| Compound | Symmetry | Method | Rb 4p PDOS per atom integrated over occupied states | Rb 4p-band center vs. VBM (occupied states) [eV] | Yb 5d PDOS per atom integrated over occupied states | Yb 4f PDOS per atom integrated over occupied states | Yb 4f-band center vs. VBM (occupied states) [eV] | As 4s PDOS per atom integrated over occupied states |
|---|---|---|---|---|---|---|---|---|
| Rb2SrYbAs2 | P-4m2 | r²SCAN+rVV10 | 6.0 | -13.35 | 1.5 | 13.9 | -0.04 | 1.6 |